DFT results

With r2SCAN, we obtain for tritin tetroxide (Pbam) a stiffness matrix element C11 of 33.2 GPa, a stiffness matrix element C12 of 57.2 GPa, a stiffness matrix element C13 of 26.8 GPa, a stiffness matrix element C22 of 115 GPa, a stiffness matrix element C23 of 43.5 GPa and a stiffness matrix element C33 of 188 GPa.